Compound & Symmetry & System & Functional & Remark & Net magnetic moment [μB per atom] \\
\hline
Ti2MoAs5 & Cm & - & r²SCAN+rVV10 & - & 0.00 \\
cubic VRuIrGa & No. 216 & P = 1.5 GPa & LDA & - & 0.20 \\
tetragonal LaYSi & No. 129 & - & r²SCAN & - & 0.56 \\
Dy2Ni2Pb & P4/mbm & - & PBEsol & 4f moments left out & 0.00 \\
tetragonal Mn2CoZn & No. 99 & - & r²SCAN & the magnetic order is undecided & 0.25 \\
tetragonal Ru3Si & No. 123 & - & r²SCAN & - & 0.00 \\
monoclinic Na3CrPu2Te6 & No. 12 & - & r²SCAN+rVV10 & - & 1.08 \\
triclinic La2PdSiO6 & No. 2 & - & r²SCAN & - & 0.00 \\
monoclinic Ti5Al2 & No. 12 & - & r²SCAN & - & 0.00 \\
tetragonal MnGaRuO6 & No. 102 & - & r²SCAN+U & - & 0.00 \\
triclinic Na32Mn7TaO32 & No. 1 & - & r²SCAN+U & the magnetic order is undecided & 0.31 \\
MnNb2O6 & Pbcn & - & PBE & in its own antiferromagnetic order & 0.00 \\
hexagonal Ba5Ru2O9Br2 & No. 194 & - & r²SCAN & - & 0.00 \\
CaLa3Ga4 & Pmmn & - & PBEsol & - & 0.00 \\
monoclinic NaBa2Fe2N3 & No. 15 & - & r²SCAN & - & 0.00 \\
Na23AgSi12O36 & P1 & - & HSE06 & - & 0.00 \\